Computed values

At the DFT-r2SCAN level, InAl₂NAs₂ [Cm] (at 12 GPa) shows a longest distance from N to its first shell of neighbours of 2.164 Å and a change in volume of -10.15 %.
At the r2SCAN+D3(BJ) level, C₂H₂BClF₃N [P1̄] (at 1.5 GPa) shows a longest distance from N to its first shell of neighbours of 1.142 Å and a change in volume of -8.044 %.